crystal; space group; method; theoretical Eg [eV]
HfGe2N4; No. 91; HSE; 1.66